First-principles data

Calculations on Sc4PAsBi2 (space group P2/m) (at 1 GPa) with r2SCAN meta-GGA (remark: without LO-TO splitting) yield a highest zone-center phonon of 286 cm-1.

Calculations on an O dopant on a S site (OS) in Ga2S3 (space group Imm2, no. 44) (site 2a at 0 0 0.24, in the growth that favours it most) with r²SCAN with HSE06 band edges yield a formation energy with Fermi level in mid gap of 0.49 eV.

Calculations on BaCaCoN2 (space group C2/m, no. 12) with r²SCAN and HSE06 yield a strongest infrared line of 500 cm-1, a strongest infrared line's intensity of 3389 km/mol, a total infrared intensity of 6415 km/mol and a highest polar longitudinal frequency of 734 cm-1.

Calculations on FrCo3O6 (space group C2/m) with r²SCAN+U yield a volume of 14.8 Å³/atom.

As measured, RuSe2 (Pa-3) has an optical gap of 1.0 eV (298 K). With HSE06 hybrid DFT, we obtain for RuSe2 (space group C2/m, no. 12) a calculated least direct gap of 0.66 eV, a calculated band gap with spin-orbit coupling of 0.29 eV and a calculated least direct gap with spin-orbit coupling of 0.66 eV.

Calculations on Ti4ZrTe10 (space group P-3m1, no. 164) with r²SCAN+D3(BJ) yield a formation energy of -0.87 eV/atom.

With r2SCAN meta-GGA, we obtain for Pd2ZrAl (space group P4/mmm, no. 123) a site moments (Zr) of 0.31 μB.

With r²SCAN+rVV10, we obtain for silicon lanthanum aluminum oxynitride glass (Si0.58La0.25Al0.17O0.804N0.658) (remark: a learned potential made the glass) a density of 4.00 g/cm³.